Crystal; Symmetry; Functional; Remark; Result
Cd2SSe; P-4m2; r2SCAN+D3(BJ); -; "unit-cell volume 106.9 Å³; number of atoms in the cell 4; volume per atom 26.72 Å³"
Bi1 Nb1 O6 Sr2; I4/m, tetragonal; MACE-MPA-0 (machine-learned potential); -; "unit-cell volume 307.7 Å³; number of formula units Z 2"
CuC2NH5I; C2/c, monoclinic; HSE06+D3; -; unit-cell volume (Z = 8) 914.4 Å³
As4 Ir4 S1 Se3; R3, rhombohedral; PET-OMAD-S (machine-learned potential); -; "unit-cell volume (hexagonal axes) 617.5 Å³; number of formula units Z 3; volume per atom 17.15 Å³"
Mo3 S3 Se2 Te1; P3m1, trigonal; GFN1-xTB (tight binding); doubtful: it relaxed to a cell whose proportions differ from the given one's by over 8%; unit-cell volume (9 atoms) 167.2 Å³
cadmium selenide (CdSe); P3121, trigonal; DFT (LDA); doubtful; "unit-cell volume (6 atoms) 131.7 Å³; volume per atom 21.94 Å³"
F1 In2 Sb1; P-6m2, hexagonal; DFT (LDA); -; "unit-cell volume 178.5 Å³; number of atoms in the cell 8"
Ge1 Nb1 Si3 W1; Pm, monoclinic; optB88-vdW; -; "unit-cell volume 179.4 Å³; number of atoms in the cell 12"
Ru2 Si1; Fd-3m, cubic; DFT-r2SCAN; -; "unit-cell volume 1257 Å³; number of atoms in the cell 96"
Ag2 Cs1 I3; Immm, orthorhombic; SevenNet-0+D3(BJ) (machine-learned potential); -; "unit-cell volume 442.4 Å³; number of formula units Z 2; volume per atom 36.87 Å³"
As2 In3 P1; P3m1, trigonal; PET-MAD-S 1.6+D3(BJ) (machine-learned potential); -; unit-cell volume (6 atoms) 162.5 Å³
Ca2MnNi2; C2/m; PET-OMat-S (machine-learned potential); -; "unit-cell volume 193.7 Å³; number of atoms in the cell 10"
Mo1 W2 Zr1; P2/m, monoclinic; MACE-MPA-0 (machine-learned potential); -; unit-cell volume (4 atoms) 69.06 Å³
Fr2Ga2As2O; C2/m; BEEF-vdW; -; "unit-cell volume 412.9 Å³; number of atoms in the cell 14"
PbBeGeO4; Cm; DFT-r2SCAN; -; "unit-cell volume 189.4 Å³; number of formula units Z 2"
Cr2 F12 K4 Sc1; I41md, tetragonal; DFT-r2SCAN; -; unit-cell volume (Z = 4) 1133 Å³
Ba3Mg2Cu2P4; P-3m1; Hartree-Fock; -; "unit-cell volume 299.0 Å³; number of atoms in the cell 11"
B4 Li1 O10 Sc1 Sr2; P21/c, monoclinic; DFT-r2SCAN; -; unit-cell volume (Z = 4) 800.6 Å³
Cr1 Mn9 O16 V2; C2/m, monoclinic; PBE+U; -; unit-cell volume (Z = 2) 672.6 Å³
Al3 As1 In3 P5; P3m1, trigonal; DFT-PBEsol; -; unit-cell volume (Z = 1) 278.6 Å³
As1 O8 V3; P-421m, tetragonal; r2SCAN+U; -; unit-cell volume (Z = 2) 233.0 Å³
Ca3AgO4; Pm-3m; DFT-r2SCAN; -; unit-cell volume (8 atoms) 106.8 Å³
zinc-blende magnesium telluride; -; DFT-r2SCAN; -; "unit-cell volume (8 atoms) 269.6 Å³; volume per atom 33.71 Å³"
Li2TiO3; C2/m; DFT-r2SCAN; -; "unit-cell volume 211.0 Å³; number of formula units Z 4"